Calculated properties

- Ag₃(AsO₄)₂ (space group P1, no. 1): HSE06 hybrid DFT max. abs. magnetic moment per Ag atom (within atomic spheres) 0.50 Bohr magnetons, max. abs. magnetic moment per O atom (within atomic spheres) 0.19 Bohr magnetons
- CoSbTe (space group P2/m): HSE06 hybrid DFT max. abs. magnetic moment per Co atom (within atomic spheres) 1.06 Bohr magnetons
- RbMn2Cl5 (space group Cmcm): HSE06 hybrid DFT max. abs. magnetic moment per Mn atom (within atomic spheres) 4.46 Bohr magnetons
- Na₃Ce₂(CO₃)₄F (space group P6₃/mmc, no. 194): HSE06 hybrid DFT max. abs. magnetic moment per Ce atom (within atomic spheres) 0.94 Bohr magnetons
- MgCuSi₂P₄ (space group I4̄, no. 82): HSE06 hybrid DFT max. abs. magnetic moment per Cu atom (within atomic spheres) 0.26 Bohr magnetons
- Sc₇Cl₁₀ (scandium chloride) (space group C2/m, no. 12): HSE06 hybrid DFT max. abs. magnetic moment per Sc atom (within atomic spheres) 0.30 Bohr magnetons
- Na₅NiO₂S (space group P4/mmm, no. 123): HSE06 hybrid DFT max. abs. magnetic moment per Ni atom (within atomic spheres) 0.92 Bohr magnetons
- RbNaIrCl6 (space group P312): HSE06 hybrid DFT max. abs. magnetic moment per Ir atom (within atomic spheres) 0.61 Bohr magnetons